First-principles data

S<sub>3</sub>SrTa [Pnma, No. 62] by DFT (r2SCAN) → 5d orbital population per Ta atom (occupied states) 3.7, 3p orbital population per S atom (occupied states) 4.8, occupied S 3p band centre relative to E<sub>F</sub> -3.94 eV